Calculated properties

| Compound | Space group | Theory | Averaged Ca self-IFC [N/m] | Averaged Pt self-IFC [N/m] | Averaged Ga self-IFC [N/m] |
|---|---|---|---|---|---|
| Ca2Pt2Ga | C2/c | r2SCAN | 70 | 118 | 112 |